First-principles data

compound & symmetry & system & functional & remark & result & observed \\
\hline
Ba$_{3}$Bi$_{5}$ & No. 43 & - & r2SCAN+rVV10 & - & Bi–Bi nearest-neighbor distance 3.10 Å; shortest Ba–Bi distance 3.59 Å & - \\
copper selenite & No. 14 & at 300 K & r2SCAN+rVV10 & - & 100 × F$_{cubic}$/F$_{harmonic}$ at classical thermal displacements 16; Γ$_{4ph}$ as a percentage of Γ$_{total}$ for heat-carrying phonons 7; tunnelling contribution as a percentage of thermal conductivity 8 & - \\
MoO3-II & P21/m & N on O's site, site 2e at 0.23 0.25 0.45 & HSE & further charges may be stable & (+/3+) CTL above the VBM 1.95 eV; (+/3+) CTL below the CBM 1.60 eV; (−/+) CTL above the VBM 2.17 eV; (−/+) CTL below the CBM 1.37 eV & - \\
IrPt2Al3 & Cmmm & - & r²SCAN & - & DOS near E$_{F}$ (about ±0.2 eV) 0.322 states/eV per atom; orientationally averaged unscreened plasma frequency 6.518 eV; mean ρ$_{0}$ × λ over crystal directions 10.39 10⁻¹⁶ Ω m² & - \\
wolframite-type indium vanadate & - & - & r²SCAN & - & lowest optical-branch frequency at the BZ center (negative for an imaginary mode) 92.86 1/cm & - \\
Pd5GaSe & P4/mmm & - & r²SCAN & - & average Bader volume per Pd atom 16.4 Å³; average Bader volume per Ga atom 12.0 Å³; average Bader volume per Se atom 17.0 Å³ & - \\
β-gallium(II) sulfide & No. 194 & - & HSE & of the electrons alone, at long wavelengths & real part of the refractive index 2.23; linear birefringence 0.512 & refractive index 2.715 (at 633 nm) \\
AgIn$_{2}$AsTe$_{2}$ & No. 119 & at 300 K & r2SCAN+rVV10 & - & 50% quantile of the κ$_{L}$-weighted phonon frequency distribution 31 1/cm; 90% quantile of the κ$_{L}$-weighted phonon frequency distribution 78 1/cm & - \\
Cs$_{2}$Hg$_{2}$SnCl$_{4}$ & No. 139 & Mössbauer signal from 119Sn nuclei & r2SCAN+rVV10 & - & Sn Mössbauer isomer shift with respect to CaSnO$_{3}$ or SnO$_{2}$ 3.36 mm/s; electric quadrupole splitting at the tin nucleus 2.06 mm/s; V$_{zz}$(Sn) -24.8 ×10²¹ V/m²; asymmetry parameter of the electric field gradient at Sn 0.00 & - \\
TiTa4Mo & C2/m & +1.5% uniaxial strain along [100], other dimensions held & EAM (force field) & without LO-TO splitting & maximum zone-center phonon frequency (no LO-TO splitting) 232 1/cm & - \\
NiZn$_{2}$In & No. 63 & - & r²SCAN & - & CIE L* 82; CIE a* 3; b* value -2; C* 4 & - \\
Cu$_{6}$Zn$_{8}$Ge & No. 148 & - & r²SCAN & - & V$_{zz}$(Cu) -1.62 ×10²¹ V/m²; asymmetry parameter of the electric field gradient at Cu 0.28; Cu quadrupolar coupling constant C$_{Q}$ (absolute value) 8.64 MHz; highest-frequency Cu NQR line 4.38 MHz; V$_{zz}$(Ge) 14.3 ×10²¹ V/m²; asymmetry parameter of the electric field gradient at Ge 0.00 & - \\
Na$_{3}$Ca$_{3}$AlP$_{4}$ & No. 186 & - & r²SCAN & signs depend on the cell's orientation & electro-optic tensor element r$_{33}$ -2.41 pm/V; electro-optic tensor element r$_{13}$ 2.21 pm/V; electro-optic tensor element r$_{51}$ 1.95 pm/V & - \\
HgCd$_{3}$Te$_{4}$ & No. 121 & Te on the Cd site ($\mathrm{Te_{Cd}}$), site 2b at 0 0 0.5 & r2SCAN+rVV10 with HSE06 band edges & - & (+/2+) CTL above the VBM 0.18 eV; (+/2+) CTL below the CBM 0.97 eV; (0/+) CTL above the VBM 0.41 eV; (0/+) CTL below the CBM 0.74 eV; (2−/0) CTL above the VBM 0.97 eV; (2−/0) CTL below the CBM 0.17 eV & - \\
FePd8Ga2 & C2/m & - & r2SCAN + SOC & - & spin magnetization 0.28 T & - \\
kravtsovite (PdAg$_{2}$S) & - & - & MACE-MPA-0 (machine-learned potential) & - & ΔH$_{f}$ -0.12 eV/atom & - \\